## Sm2SCl4 (C2/c)
r2SCAN results
strongest Raman line: 207 cm-1
strongest Raman line percent of area: 13
strongest Raman line efficiency: 67 ×10⁻⁹ per cm per sr
total Raman efficiency: 520 ×10⁻⁹ per cm per sr
mean electronic permittivity: 4.24

## MoSi2-type OsAl2, conduction electrons
HSE06 + SOC results
Seebeck coefficient at 900 K (doping 1e+18 per cm³): -594 μV/K
Seebeck coefficient at 900 K (doping 1e+19 per cm³): -556 μV/K
Seebeck coefficient at 900 K (doping 1e+20 per cm³): -362 μV/K
Seebeck coefficient at 900 K (doping 1e+21 per cm³): -180 μV/K

## L12-ordered CuAu3
r2SCAN results
elastic constant (C11): 178 GPa
elastic constant (C12): 143 GPa
elastic constant (C44): 38.0 GPa

## monoclinic Am1 Bi1 O6 Sr2 (P21/c)
r2SCAN results
quadrupole coupling size (Bi): 48.1 MHz
highest NQR line (Bi): 7.72 MHz

## monoclinic B4 Cu1 O10 Sc2 (P21/c)
r2SCAN results
nearest neighbours (B–O): 1.43 Å
nearest neighbours (Cu–O): 1.92 Å
nearest neighbours (Sc–O): 2.04 Å

## M'-type erbium tantalate
r2SCAN results
remark: 4f levels left out
energy above hull: 0.0 meV/atom
density: 9.53 g/cm³
formation energy with spin-orbit coupling: -3.579 eV/atom

## tetragonal Br2 Gd1 O2 Y1 (P4mm)
r2SCAN+rVV10 results
Neel temperature: 2.7 K
mean field temperature: 6.8 K
Curie Weiss temperature: -7.3 K
magnon bandwidth: 0.50 meV
fastest magnon speed: 0.21 km/s

## orthorhombic S4 Sn1 V1 (Pmn21)
LDA results
remark: doubtful: it includes the strain energy of another functional's geometry
energy of formation: -0.67 eV per atom

## rhombohedral Bi1 F6 Ga1 (R-3)
r2SCAN results
remark: without LO-TO splitting
top optical phonon: 583 cm⁻¹

## tetragonal Ge1 Ni9 Sb2 (P4/mmm), under uniaxial strain of -3% in the [001] direction
r2SCAN results
volume: 12.0 Å³ per atom

## Ta3Ti2CN4 (P-6m2)
PBEsol+DMFT results
largest lasting moment of a d shell in the paramagnet: 0.189 μB
largest instantaneous moment of a d shell: 1.468 μB
mass enhancement of the quasiparticles: 1.191

## rhombohedral Al1 Lu1 O3 (R-3c)
LDA results
remark: doubtful: it includes the strain energy of another functional's geometry
energy of formation: -3.35 eV per atom

## triclinic C32H16F12N6O4S8Zn (P-1)
r2SCAN+rVV10 results
electrons per atom (filled shells, F 2p): 5.0
band centre from the valence band top (filled shells, F 2p): -7.64 eV

## In6P2As3Sb (P2/m), (110) surface, 3.4 Å film
PET-MAD-S 1.6 (machine-learned potential) results
surface energy: 0.67 J/m²

## tetragonal Ba2 N1 Sb1 Sr1 (P4/mmm)
r2SCAN+rVV10 results
elastic constant (C11): 93.8 GPa
elastic constant (C12): 16.2 GPa
elastic constant (C13): 23.4 GPa
elastic constant (C33): 94.5 GPa
elastic constant (C44): 35.8 GPa
elastic constant (C66): 23.0 GPa

## tetragonal Pd15 Sn4 Te1 (P4/mmm)
r2SCAN results
unscreened plasma energy of free electrons: 2.64 eV
least unscreened plasma energy over polarisations: 1.97 eV
lowest plasmon: 21.05 eV
plasmonic quality −ε1/ε2 at 633 nm: 0.25
sunlight absorbed by an opaque piece: 36 %
daylight through a 10 nm film: 16 %

## 3R-niobium disulfide (R3m), (0001) face, S termination above Nb, from the bulk band edges
HSE06 results
surface electron affinity: 5.85 eV

## monoclinic C12H8CuN6O7 (C2/c)
r2SCAN+rVV10 results
energy above hull: 479 meV/atom
cohesive energy: 4.95 eV/atom
density: 1.96 g/cm³

## orthorhombic tungsten trioxide (WO3) (Cmcm)
GW (G0W0 from r2SCAN) results
calculated band gap: 3.01 eV
experimental value: WO3 (P21/c): band gap 2.6 eV (bulk)

## Ta4Nb5Pd2 (P-1)
r2SCAN results
states at the Fermi level: 0.84 per eV per atom

## monoclinic As4 B2 Ge1 O13 Si1 (P21)
HSE06 results
remark: without LO-TO splitting
top optical phonon: 1444 cm⁻¹

## monoclinic Rb2KInF6
r2SCAN results
electron Frohlich coupling: 5.74
mean longitudinal polar phonon: 30 meV

## Ni3In (Pm-3m)
HSE06 results
density of states within about 0.4 eV of the Fermi level: 0.329 states/eV per atom
spin polarisation near the Fermi level: -13.04 %
largest spin moment on one atom: 0.569 μB

## Cd3ZnTe4 (I-42m)
HSE06+D3 results
bulk modulus in HSE06: 48 GPa
shear modulus in HSE06: 16 GPa
Young's modulus in HSE06: 44 GPa
mean sound speed: 1.852 km/s
shear modulus of the softest plane and direction: 9.6 GPa